crystal & space group & system & theory & remark & defect formation energy at the valence band maximum (q = +1) [eV] & defect formation energy at the valence band maximum (q = 0) [eV] & defect formation energy at the valence band maximum (q = -1) [eV] \\
\hline
BeTe & F-43m & Sb on Te's site, in the growth that favours it most & r2SCAN with HSE06 band edges & further charges may be stable & 1.41 & 0.98 & 1.78 \\